Compound & Space group & Theory & Principal EFG component V$_{zz}$ at the Ac site [×10²¹ V/m²] & Asymmetry parameter of the electric field gradient at Ac & Principal EFG component V$_{zz}$ at the Co site [×10²¹ V/m²] & Asymmetry parameter of the electric field gradient at Co & Magnitude of the Co quadrupole coupling constant [MHz] & Position of the highest-frequency peak in the cobalt NQR spectrum [MHz] \\
\hline
orthorhombic AcCoC$_2$ & Amm2, #38 & DFT-r2SCAN & -39.8 & 0.04 & 11.4 & 0.33 & 116 & 24.5 \\